DFT results

1. junction between Ge0.21875Si0.78125 and Ge0.09375Si0.90625 (substrate: Si(001)): HSE06 + SOC band offset CBM(Si0.90625Ge0.09375) − CBM(Si0.78125Ge0.21875) -0.0399 eV, band offset VBM(Si0.78125Ge0.21875) − VBM(Si0.90625Ge0.09375) 0.130 eV, calculated band gap of Ge0.21875Si0.78125 0.956 eV, calculated band gap of Ge0.09375Si0.90625 1.05 eV
2. junction between PbTi0.25Hf0.75O3 and Bi0.5La0.5ScO3 (substrate: PbTi0.25Hf0.75O3(001)): a dielectric-dependent hybrid + SOC (remark: this method failed a lab check: barrier for electrons) band offset CBM(La0.5Bi0.5ScO3) − CBM(PbHf0.75Ti0.25O3) 0.394 eV
3. In0.5Al0.5As/In0.5Ga0.5As on InP(001): HSE06 + SOC band offset CBM(In0.5Ga0.5As) − CBM(In0.5Al0.5As) -0.501 eV, band offset VBM(In0.5Al0.5As) − VBM(In0.5Ga0.5As) -0.276 eV, calculated band gap of In0.5Al0.5As 1.429 eV, calculated band gap of In0.5Ga0.5As 0.652 eV
4. junction between GaP and AlP0.875As0.125 (substrate: AlP0.875As0.125(001)): HSE06 + SOC band offset CBM(AlAs0.125P0.875) − CBM(GaP) -0.461 eV, band offset VBM(GaP) − VBM(AlAs0.125P0.875) 0.555 eV, calculated band gap of GaP 2.07 eV, calculated band gap of AlP0.875As0.125 2.17 eV